CaAgP(101̄0) [P6̄2m]/InP(111)B [F4̄3m] by r2SCAN+rVV10 with HSE06 band edges → valence-band edge of CaAgP above that of InP 1.19 eV, conduction-band edge of CaAgP above that of InP -0.0536 eV
R-3m RbErO2(0001) on P63/mmc WSe2(0001) by r2SCAN+rVV10 with HSE06 band edges (remark: 4f levels left out) → valence-band edge of RbErO₂ above that of WSe₂ 0.477 eV, conduction-band edge of RbErO₂ above that of WSe₂ 4.15 eV
ZnSnP₂(110) [I4̄2d]/CdSiAs₂(110) [I4̄2d] by r2SCAN+rVV10 with dielectric-dependent hybrid r2SCAN band edges (remark: not checked against measurements) → valence-band edge of ZnSnP₂ above that of CdSiAs₂ -0.13 eV, conduction-band edge of ZnSnP₂ above that of CdSiAs₂ 0.11 eV
I4/mmm SnF4(001) on Fm-3m BaSe(100) by r2SCAN+rVV10 with HSE06 band edges → valence-band edge of SnF₄ above that of BaSe -4.89 eV, conduction-band edge of SnF₄ above that of BaSe -2.01 eV